Simulation summary

- KSmGeSe₄ [P2₁]: r²SCAN+rVV10 (remark: 4f moments left out) magnetic moment per formula unit 0.00 μB
- HfGe₄O₁₀ [C2/m]: GGA-PBEsol magnetic moment per formula unit 0.00 μB
- RuI₃ [C2/m]: HSE06 hybrid DFT (remark: another spin order may be lower) magnetic moment per formula unit 1.0 μB
- double perovskite Sr₂NiWO₆ [I4/m]: DFT-LDA (remark: other calculations of this phase find no net moment) magnetic moment per formula unit 1.98 μB